Calculated properties

At the r²SCAN level, Ta5Nb2Fe (Pbam) shows a Curie temperature of 231 K, a mean field temperature of 445 K, a Curie Weiss temperature of 445 K and a magnon bandwidth of 209 meV.

According to r2SCAN+U, GeV₃O₉ (Cc) has a Curie temperature of 10 K, a mean field temperature of 15 K, a Curie Weiss temperature of 15 K, a magnon bandwidth of 14 meV, a spin wave stiffness of 38 meV Å² and an exchange stiffness of 0.08 pJ/m.